GaAlAsP [P3m1] was studied in MACE-MPA-0+D3(BJ) (machine-learned potential), where its unit cell volume equals 86.08 Å³ and its number of formula units Z equals 1.